Simulation summary

PET-MAD, in a cluster expansion on structures that the potential relaxed and DFT didn't predicts that Cu3Au3Nb2Se8 in R3m (pair: Au Cu) has an anti-site defect concentration at T = 1000 K (MLIP-trained CE) of 50 % and a chemical ordering energy from a cluster expansion fitted to a machine-learning potential of -6 meV atom⁻¹.